Calculated properties

NiY₃Si₃ (space group #12) by DFT-r2SCAN (remark: the magnetic order is undecided) => magnetic moment 0.10 μB per atom
Sr4Cr3O10 (space group I4/mmm), +1.6% biaxial strain in the (001) plane, other dimensions held by DFT-PBEsol (remark: not the ground state) => density of states within about 0.4 eV of the Fermi energy 0.479 states/eV per atom, spin polarization near the Fermi level 90.85 %, largest local magnetic moment (spin contribution) 1.878 Bohr magnetons, strain energy per atom 6.179 meV atom⁻¹, average in-plane normal stress (+ tensile, − compressive) 5.075 GPa
Co₄MnTh (space group #187), (11-20) surface plane by DFT-r2SCAN => γ_surf 1.95 J/m^2
NbCuO₃F (space group #2), fluorine 1s core state by DFT-HSE06 => VBM-referenced binding energy (BE) 680.57 eV